When Na2HgSe2 (I4/mmm) is calculated with DFT (PBEsol), the volume of the unit cell (Z = 2) is 291.9 Å³ and the volume per atom is 29.19 Å³. We ran DFT (PBEsol) on Mg1 Pd3 (I4/mmm) and found that its cell volume (Z = 2) is 119.6 Å³. We ran hybrid DFT (HSE06) on Sc2 Y1 (P6/mmm) and found that its unit cell volume is 83.12 Å³, its number of atoms in the cell is 3 and its volume per atom is 27.71 Å³. When As2Se2S (C2/m) is calculated with r²SCAN+rVV10, the unit-cell volume (20 atoms) is 474.2 Å³. We ran PET-OMAD-S (machine-learned potential) on N4 Sc3 Zr2 (R-3m) and found that its cell volume V (hexagonal axes) is 345.5 Å³, its number of formula units Z is 3 and its volume per atom is 12.80 Å³. When Ge1 Pt1 (F-43m) is calculated with DFT (PBEsol) (remark: doubtful), the cell volume (8 atoms) is 170.9 Å³. When C1 O6 Ti2 (C2) is calculated with revPBE, the volume of the conventional unit cell (18 atoms) is 259.7 Å³. When Mn2 Ni3 Si1 (P63/mmc) is calculated with DFT (r2SCAN), the conventional cell volume (12 atoms) is 143.0 Å³. When Sr4TeSe3 (R-3m) is calculated with PET-MAD-S 1.6+D3(BJ) (machine-learned potential), the cell volume (hexagonal axes, 24 atoms) is 762.7 Å³ and the volume per atom is 31.78 Å³. When WReOs2B2 (P3m1) is calculated with DFT (r2SCAN), the cell volume (6 atoms) is 71.10 Å³ and the volume per atom is 11.85 Å³. We ran vdW-DF2 on YAG (Y3Al5O12) (Ia-3d) and found that its unit-cell volume is 1840 Å³ and its number of atoms in the cell is 160. When Cr1 N1 Ti1 (P3m1) is calculated with RPBE, the cell volume (Z = 1) is 33.49 Å³.